r²SCAN+SOC run on WFeSi (tungsten iron silicide) (space group Pnma, orthorhombic) finished: orbital moment μL of Fe for b-axis magnetisation = 0.117 μ_B, Fe orbital moment for magnetization along the a axis = 0.081 μ_B
r²SCAN+SOC run on V-Co-Ni-Rh compound VCoNiRh (space group Pmmm, orthorhombic) finished: V orbital moment for magnetization along the a axis = -0.009 μ_B, Co orbital moment for magnetization along the a axis = 0.057 μ_B, Ni orbital moment for magnetization along the a axis = 0.014 μ_B, orbital moment μL of V for b-axis magnetisation = -0.016 μ_B, orbital moment μL of Co for b-axis magnetisation = 0.061 μ_B
r²SCAN+SOC run on CuPd2O5 (copper palladium oxide) (space group C2/c, monoclinic) finished: orbital magnetic moment of copper with spins along [−0.89 0 1] = 0.023 μ_B, orbital magnetic moment of palladium with spins along [−0.89 0 1] = -0.006 μ_B, orbital moment μL of Cu for b-axis magnetisation = 0.033 μ_B, orbital moment μL of Pd for b-axis magnetisation = -0.001 μ_B
r²SCAN+SOC run on RaCrN3 (radium chromium nitride) (space group P21/m, monoclinic) finished: orbital magnetic moment of chromium with spins along [1 0 0.16] = -0.011 μ_B
r²SCAN+SOC run on V-Ni-Ru compound V2NiRu (space group P4/mmm, tetragonal) finished: mL(V) with spins along the c direction = -0.004 μ_B, V orbital moment for magnetization along the a axis = -0.001 μ_B, Ni orbital moment for magnetization along the a axis = 0.014 μ_B
r²SCAN+SOC run on ZrCrSi (zirconium chromium silicide) (space group Pnma, orthorhombic) finished: Zr orbital moment for magnetization along the a axis = -0.003 μ_B
r²SCAN+SOC run on V-Fe-Al compound VFe5Al2 (space group I4/mmm, tetragonal) finished: mL(V) with spins along the c direction = -0.021 μ_B, V orbital moment for magnetization along the a axis = -0.018 μ_B
r²SCAN+SOC run on CrNiPt2 (space group P4/mmm) finished: mL(Cr) with spins along the c direction = 0.046 μ_B, mL(Pt) with spins along the c direction = -0.013 μ_B, Cr orbital moment for magnetization along the a axis = 0.094 μ_B, Pt orbital moment for magnetization along the a axis = -0.020 μ_B
r²SCAN+SOC run on Zr-Fe-Sn compound ZrFe4Sn (space group F-43m, cubic) finished: Zr orbital moment for magnetization along the a axis = -0.016 μ_B, Fe orbital moment for magnetization along the a axis = 0.047 μ_B
r²SCAN+SOC run on Mo-Cr-Rh-Ir compound MoCrRhIr (space group Pmmm, orthorhombic) finished: mL(Rh) with spins along the c direction = 0.018 μ_B
r²SCAN+SOC run on Co-Zn compound CoZn3 (space group P63/mmc, hexagonal) finished: mL(Co) with spins along the c direction = 0.076 μ_B, Co orbital moment for magnetization along the a axis = 0.077 μ_B
r²SCAN+SOC run on BaV(SO4)2 (space group R-3, rhombohedral) finished: mL(V) with spins along the c direction = -0.028 μ_B, V orbital moment for magnetization along the a axis = -0.028 μ_B